First-principles data

L12 NiPt$_3$; MEAM (force field); minimum optical phonon frequency ω$_{min}$ at the Γ point (imaginary modes negative): 125.8 cm⁻¹
Mn3Rh [Pm-3m], +0.75% biaxial strain in the (001) plane; PBEsol (remark: doubtful); minimum optical phonon frequency ω$_{min}$ at the Γ point (imaginary modes negative): 155.9 cm⁻¹
RuTiV$_2$ [Immm]; PET-MAD-S 1.6 (machine-learned potential); minimum optical phonon frequency ω$_{min}$ at the Γ point (imaginary modes negative): 187.2 cm⁻¹
AlAs$_3$Ga$_2$ [I-4m2], +2.4% biaxial strain in the (001) plane; r2SCAN; minimum optical phonon frequency ω$_{min}$ at the Γ point (imaginary modes negative): 84.06 cm⁻¹
ordered Zn$_{0.5}$Hg$_{0.5}$S [Pmn2$_1$], +1.5% biaxial strain in the (001) plane, other dimensions held; r2SCAN; minimum optical phonon frequency ω$_{min}$ at the Γ point (imaginary modes negative): 19.92 cm⁻¹
CoNbRhZn [I-4m2], at 20 GPa; PET-MAD-S 1.6 (machine-learned potential); minimum optical phonon frequency ω$_{min}$ at the Γ point (imaginary modes negative): 197.3 cm⁻¹
MgCdZn4Te6 [P3m1]; PBEsol; minimum optical phonon frequency ω$_{min}$ at the Γ point (imaginary modes negative): 20.87 cm⁻¹
BaBiO$_6$P [P312]; r2SCAN; minimum optical phonon frequency ω$_{min}$ at the Γ point (imaginary modes negative): 93.23 cm⁻¹; average high-frequency dielectric constant: 3.950; static refractive index n(0) averaged over directions: 1.987; double refraction (n$_e$ − n$_o$): -0.344
Au$_2$Ba$_3$PtSb$_3$ [R32]; r2SCAN; minimum optical phonon frequency ω$_{min}$ at the Γ point (imaginary modes negative): 45.80 cm⁻¹
Ga$_2$N$_2$NbZr$_3$ [P3m1], on the lattice of Ti3NbGa2N2; SevenNet-0 (machine-learned potential); minimum optical phonon frequency ω$_{min}$ at the Γ point (imaginary modes negative): 69.64 cm⁻¹
C$_2$O$_6$SrZn [R-3]; PBEsol; minimum optical phonon frequency ω$_{min}$ at the Γ point (imaginary modes negative): 82.17 cm⁻¹; average high-frequency dielectric constant: 3.055; static refractive index n(0) averaged over directions: 1.748; double refraction (n$_e$ − n$_o$): -0.216
Pd2Ni [I4/mmm], +3% uniaxial strain along [001], other dimensions held; SevenNet-l3i5 (machine-learned potential) (remark: doubtful: it relaxed to a cell whose proportions differ from the given one's by over 8%); minimum optical phonon frequency ω$_{min}$ at the Γ point (imaginary modes negative): 110.3 cm⁻¹
ordered Ta$_{0.5}$Nb$_{0.5}$GeSi [Amm2]; PBEsol; minimum optical phonon frequency ω$_{min}$ at the Γ point (imaginary modes negative): 117.5 cm⁻¹; λ$_{ep}$: 0.271; electronic mean free path at T = 300 K: 13.00 nm
BeScAlSe4 [I-4]; r2SCAN; minimum optical phonon frequency ω$_{min}$ at the Γ point (imaginary modes negative): 76.16 cm⁻¹; average high-frequency dielectric constant: 5.626; static refractive index n(0) averaged over directions: 2.372; double refraction (n$_e$ − n$_o$): -0.053
GeBiTe3 [R-3]; PET-OMat-S+D3(BJ) (machine-learned potential); minimum optical phonon frequency ω$_{min}$ at the Γ point (imaginary modes negative): 26.17 cm⁻¹
Mn2PtPdNi2 [P4/mmm]; PET-OMat-S (machine-learned potential); minimum optical phonon frequency ω$_{min}$ at the Γ point (imaginary modes negative): 75.25 cm⁻¹
HLuSeTe [Pm], on the lattice of YHTeSe; HSE06+D3; minimum optical phonon frequency ω$_{min}$ at the Γ point (imaginary modes negative): 36.21 cm⁻¹
AgPbS$_2$SeY [Cmcm], on the lattice of BaYAgS2Se; PET-OMAD-S (machine-learned potential); minimum optical phonon frequency ω$_{min}$ at the Γ point (imaginary modes negative): -44.34 cm⁻¹
Al$_3$NiTa$_2$ [R-3m]; EAM (force field) (remark: doubtful: it relaxed to a cell whose proportions differ from the given one's by over 8%); minimum optical phonon frequency ω$_{min}$ at the Γ point (imaginary modes negative): -49.02 cm⁻¹
inverse perovskite InNTi$_3$, -2% biaxial strain in the (001) plane; LDA; minimum optical phonon frequency ω$_{min}$ at the Γ point (imaginary modes negative): 168.4 cm⁻¹
Rb2CdO2 [Ibam]; SevenNet-0 (machine-learned potential); minimum optical phonon frequency ω$_{min}$ at the Γ point (imaginary modes negative): -34.81 cm⁻¹
ordered PbHf$_{0.5}$Ti$_{0.5}$O$_3$ [Imm2], at 12 GPa; HSE06; minimum optical phonon frequency ω$_{min}$ at the Γ point (imaginary modes negative): 41.68 cm⁻¹
InGa2Al3P6 [P-4m2], at 0.5 GPa; r2SCAN; minimum optical phonon frequency ω$_{min}$ at the Γ point (imaginary modes negative): 64.95 cm⁻¹; average lattice thermal conductivity at 300 K: 33.41 W m⁻¹ K⁻¹; phonon thermal conductivity perpendicular to the c-axis at 300 K: 39.59 W m⁻¹ K⁻¹; κ$_L$ along the c axis at 300 K: 21.04 W m⁻¹ K⁻¹; average κ$_L$ at 300 K (isotopically pure): 33.95 W m⁻¹ K⁻¹
MoSnSSe3 [P3m1], at 1.5 GPa; rVV10; minimum optical phonon frequency ω$_{min}$ at the Γ point (imaginary modes negative): 30.48 cm⁻¹